Ru2GaAl (P4/mmm) / r2SCAN meta-GGA / E_above_hull: 0.0 meV atom⁻¹ / cohesive energy (E_coh): 5.28 eV/atom / N(E_F): 0.84 per eV per atom / γ_band: 7.88 mJ/(mol K²) / D_calc: 9.29 g/cm3
Ca2Pd4Ga3Sn (P-4m2) / r2SCAN meta-GGA / E_above_hull: 39 meV atom⁻¹ / cohesive energy (E_coh): 3.97 eV/atom / N(E_F): 0.47 per eV per atom / γ_band: 11.0 mJ/(mol K²) / D_calc: 7.05 g/cm3 / formation energy with SOC: -0.734 eV/atom
Co3TeO8 (R-3m) / r2SCAN+U / E_above_hull: 140 meV atom⁻¹ / N(E_F): 0.05 per eV per atom / γ_band: 1.3 mJ/(mol K²) / D_calc: 5.41 g/cm3 / formation energy with SOC: -0.994 eV/atom
Ca2NiSn3 (Fmmm) / r2SCAN meta-GGA / E_above_hull: 107 meV atom⁻¹ / cohesive energy (E_coh): 3.57 eV/atom / N(E_F): 0.45 per eV per atom / γ_band: 6.36 mJ/(mol K²) / D_calc: 5.21 g/cm3 / formation energy with SOC: -0.467 eV/atom
Y7SbSe5 (Cmcm) / r2SCAN+rVV10 / E_above_hull: 0.0 meV atom⁻¹ / cohesive energy (E_coh): 5.39 eV/atom / N(E_F): 0.46 per eV per atom / γ_band: 14.2 mJ/(mol K²) / D_calc: 5.81 g/cm3 / formation energy with SOC: -1.798 eV/atom
ScGeTe (P4/nmm) / r2SCAN meta-GGA / E_above_hull: 143 meV atom⁻¹ / cohesive energy (E_coh): 4.25 eV/atom / N(E_F): 0.48 per eV per atom / γ_band: 3.36 mJ/(mol K²) / D_calc: 6.09 g/cm3 / formation energy with SOC: -0.858 eV/atom
MgPd4Ga3 (R-3m) / r2SCAN meta-GGA / E_above_hull: 31 meV atom⁻¹ / cohesive energy (E_coh): 3.98 eV/atom / N(E_F): 0.30 per eV per atom / γ_band: 5.60 mJ/(mol K²) / D_calc: 9.28 g/cm3
BaIrZn2In (P4/mmm) / r2SCAN meta-GGA / E_above_hull: 38 meV atom⁻¹ / cohesive energy (E_coh): 3.31 eV/atom / N(E_F): 0.44 per eV per atom / γ_band: 5.20 mJ/(mol K²) / D_calc: 7.69 g/cm3 / formation energy with SOC: -0.408 eV/atom